Simulation summary

Formula & Symmetry & Method & Result \\
\hline
rhombohedral ZnO & R3m, #160 & PET-OMat-S (machine-learned potential) & conventional cell volume (hexagonal axes, Z = 9) 223.3 Å³ \\
dhcp Pd & P63/mmc & PET-OMAD-S (machine-learned potential) & conventional cell volume (4 atoms) 58.28 Å³; volume per atom 14.57 Å³ \\
tetragonal Pd$_{8}$Te & I4/mmm, #139 & HSE06 & conventional cell volume (18 atoms) 278.6 Å³; volume per atom 15.48 Å³ \\
orthorhombic CdMg$_{3}$S$_{3}$Se & Pmm2, #25 & PBEsol & conventional cell volume 191.2 Å³; number of atoms in the cell 8 \\
tetragonal LaYSb & P4/nmm, #129 & PBEsol & conventional cell volume (6 atoms) 180.3 Å³ \\
Nb2Pt2S6TeSe & Cm & PBEsol & conventional cell volume 470.9 Å³; number of formula units Z 2 \\
cubic Zr$_{4}$Au$_{4}$Al$_{3}$Ga & P$\bar{4}$3m, #215 & PBEsol & conventional cell volume 243.7 Å³; number of formula units Z 1 \\
Y2RhSi3 & P6/mmm & r2SCAN & conventional cell volume 230.2 Å³; number of atoms in the cell 12 \\